Calculated properties

Task: estimate the DFT-PBEsol result for cubic MnZrF6.
Answer: lowest zone-center optical phonon frequency (negative if imaginary) 17.70 cm-1

Q: What does rVV10 give for alpha-N (space group Pa-3) (at 3 GPa) (remark: doubtful: the result may have an error that comes from the set-up or the analysis)?
A: The lowest zone-center optical phonon frequency (negative if imaginary) is 24.83 cm-1.

Task: estimate the DFT-PBEsol result for triclinic ordered Zn1.5Hg0.5WO4 (space group P1) (+2.4% strain along [001], no Poisson relaxation).
Answer: lowest zone-center optical phonon frequency (negative if imaginary) 28.97 cm-1, average electronic part of the relative permittivity 6.927 and static refractive index n(0) averaged over directions 2.632

Q: What does PET-OMat-S (machine-learned potential) give for tetragonal TaCo3Zn2 (space group P4/mmm)?
A: The lowest zone-center optical phonon frequency (negative if imaginary) is 97.02 cm-1.